compound; symmetry; theory; cell volume [Å³]; number of atoms in the cell
Na2Be2PAs; P-6m2, hexagonal; r2SCAN; 106.9; 6